Simulation summary

compound; system; theory; ΔE (vs. Fm-3m phase) [meV atom⁻¹]
cubic Cs2HfBr6; started as I4/m; r2SCAN+D3(BJ); -0.01